Calculations on Sr2Br3Cl (space group C2/m) with r2SCAN+rVV10 yield a ΔEf of -2.52 eV/atom.
Calculations on Ag₂AlBS₄ (space group I-4) (biaxially strained by -0.75% in the (001) plane) with PBEsol yield a lowest optical-branch frequency at the BZ center (negative for an imaginary mode) of 35.81 cm⁻¹, an ε∞ (isotropic average) of 7.066, a n_avg (long-wavelength limit, mean over directions) of 2.658 and a refractive index difference ne − no of -0.088.
Calculations on Mn2InCr3Se8 (space group R-3m) with r2SCAN (remark: without LO-TO splitting) yield an ω_max(Γ) of 274 cm⁻¹.
Calculations on CsCaMnCl₆ (space group C2) with r2SCAN+U+rVV10 yield a me* along [101] of 5.8 m_0 and an electron effective mass along [010] of 10 m_0.
With r2SCAN, we obtain for Sr₂NiRhGa₄ (space group Amm2) a free-carrier plasma energy without interband screening of 4.11 eV, a lowest principal unscreened plasma frequency of 3.15 eV, a lowest plasmon energy of 12.81 eV, a −ε′/ε″ (633 nm) of 0.63, an opaque-surface solar absorptance α_sol of 40 % and a daylight transmittance of a 10 nm film of 45 %.
Calculations on SrCaRu₂Ge₂ (space group P4mm) with PBEsol yield a bulk modulus K of 57 GPa.
With r2SCAN, we obtain for Sc₄C₂P (space group Cmcm) a calculated bandgap energy of 0.00 eV.
Calculations on Ca₅MnS₆ (space group C2/m) with r2SCAN yield a bulk modulus K of 64 GPa.